Q: What does PET-MAD-S 1.6+D3(BJ) (machine-learned potential) give for Nb3S5 (P1, triclinic)?
A: The unit cell volume is 290.3 Å³ and the number of formula units Z is 2.

Task: estimate the r²SCAN result for Al10Si2O19 (Cmc2_1, orthorhombic).
Answer: unit cell volume (124 atoms) 1337 Å³

Q: What does HSE06 give for TiAgIn (P63/mmc)?
A: The unit cell volume (Z = 2) is 111.9 Å³ and the volume per atom is 18.65 Å³.

Q: What does PBEsol give for MgPb2HgTe4 (Pm, monoclinic)?
A: The unit cell volume is 279.2 Å³ and the number of formula units Z is 1.

Task: estimate the PBEsol result for SrPt2Ge (P6_3/mmc, hexagonal).
Answer: unit cell volume 171.2 Å³ and number of atoms in the cell 8

Task: estimate the PBE result for delta-NbN.
Answer: unit cell volume 86.29 Å³ and number of formula units Z 4

Task: estimate the r2SCAN+rVV10 result for Pb2InBr5 (I4/mcm, tetragonal).
Answer: unit cell volume (32 atoms) 977.9 Å³

Task: estimate the r²SCAN result for vacancy-ordered double perovskite Cs2SnI6.
Answer: unit cell volume (36 atoms) 1660 Å³ and volume per atom 46.10 Å³

Task: estimate the r2SCAN+rVV10 result for Rb8Sb2Po (Immm, orthorhombic).
Answer: unit cell volume (Z = 2) 993.7 Å³ and volume per atom 45.17 Å³

Task: estimate the r²SCAN result for Pd4Cu7Ag (P-1, triclinic).
Answer: unit cell volume 158.0 Å³ and number of formula units Z 1

Q: What does HSE06 give for Zr6NiGa2 (P-62m, hexagonal)?
A: The unit cell volume (Z = 1) is 179.4 Å³.

Task: estimate the PBEsol result for Al2ZnGeN4 (I-4, tetragonal).
Answer: unit cell volume 173.7 Å³ and number of formula units Z 2

Task: estimate the r2SCAN+D3(BJ) result for InGaPSb (R3m, rhombohedral).
Answer: unit cell volume (hexagonal axes) 324.1 Å³ and number of formula units Z 3

Q: What does LDA give for SrCaAsBr (P4/mmm, tetragonal)?
A: The unit cell volume (Z = 1) is 108.5 Å³.

Q: What does rVV10 give for Ge4S2SeTe (Pm)?
A: The unit cell volume is 200.3 Å³ and the number of atoms in the cell is 8.

Q: What does MACE-MPA-0 (machine-learned potential) give for Rb2LiInBr2Cl4 (P-1)?
A: The unit cell volume (Z = 1) is 313.1 Å³.